Computed values

MACE-MPA-0 (machine-learned potential) gives K2InBr5 (No. 5) a volume of the conventional unit cell of 672.8 Å³, a number of formula units Z of 2 and a volume per atom of 42.05 Å³.

vdW-DF-C09 predicts that Sc2GaCu3O6 (No. 12) has a volume of the conventional unit cell of 291.2 Å³ and a number of atoms in the cell of 24.

r2SCAN predicts that CuBe2GaSe4 (No. 121) has a volume of the conventional unit cell of 310.6 Å³, a number of atoms in the cell of 16 and a volume per atom of 19.41 Å³.

r2SCAN+D3(BJ)-ATM gives Hf2Zr2N3 (No. 12) a volume of the conventional unit cell of 188.3 Å³ and a number of formula units Z of 2.

HSE06 predicts that AlVO(PO4) (No. 15) has a volume of the conventional unit cell (Z = 4) of 332.2 Å³.

SevenNet-l3i5 (machine-learned potential) gives Ba2SrTi3O9 (No. 156) a volume of the conventional unit cell (Z = 1) of 197.1 Å³ and a volume per atom of 13.14 Å³.

PBE gives YScNb2O8 (No. 3) a volume of the conventional unit cell (Z = 1) of 149.0 Å³.

EAM (force field) gives Co2NiCu (No. 139) a volume of the conventional unit cell of 89.83 Å³ and a number of formula units Z of 2.